Computed values

* Fe7O8 [P-1, triclinic]: r2SCAN+U elastic constant (C11) 270 GPa, elastic constant (C12) 114 GPa, elastic constant (C13) 110 GPa, elastic constant (C22) 248 GPa, elastic constant (C23) 107 GPa, elastic constant (C33) 233 GPa
* RbLuMgS3 [Cmcm, orthorhombic]: r2SCAN+rVV10 energy above hull 69 meV/atom, cohesive energy 4.66 eV/atom, density 4.13 g/cm³
* CaAl4S7 [Pmn21, orthorhombic]: r²SCAN nearest neighbours (Al–S) 2.23 Å, nearest neighbours (Ca–S) 2.75 Å
* lanthanum disilicate [C2/m, monoclinic], at the lattice parameters of La2Ti2O7: r²SCAN (remark: without LO-TO splitting) highest zone-center phonon 931 cm⁻¹
* Cu2HfS3 [P21/m]: r2SCAN+rVV10 energy above hull 93 meV/atom, cohesive energy 4.96 eV/atom, density 5.84 g/cm³, formation energy with spin-orbit coupling -0.927 eV/atom
* TaNb14Pt [Cmmm, orthorhombic]: r²SCAN permittivity at 633 nm (ε1) -9.9, permittivity at 633 nm (ε2) 24
* Sr2Fe2Ge2N [C2/m, monoclinic]: r2SCAN+DMFT at 600 K with a fixed double counting magnetic ions' share of the states at the poorer edge of the gap by DMFT, taken as 0 if there is no gap or a wide band sets it 0.00 %, mean lasting moment of the Fe atoms by DMFT 0.55 μB
* Y2MnSe4 [Fd-3m, cubic], (1 1 1)-oriented surface, a half layer of Y termination above Mn: r2SCAN+rVV10 outer atoms move out from slab middle (Y) -0.41 Å
* Li8N2Se [I41md, tetragonal], interstitial lithium (Li_i): DD-RSH-CAM transition level above valence band (+1/0) 3.72 eV, transition level below conduction band (+1/0) 0.01 eV
* Ca2SbBr [R-3m, rhombohedral]: r²SCAN lowest optical phonon at the zone centre (negative if imaginary) 49.21 cm⁻¹
* Cu2NiSnO4 [P2/m, monoclinic]: r2SCAN+U elastic constant (C11) 201 GPa, elastic constant (C12) 73.4 GPa, elastic constant (C13) 106 GPa, elastic constant (C22) 217 GPa, elastic constant (C23) 110 GPa, elastic constant (C33) 421 GPa
* YNiIn2 [Cmcm]: r²SCAN highest phonon energy 25 meV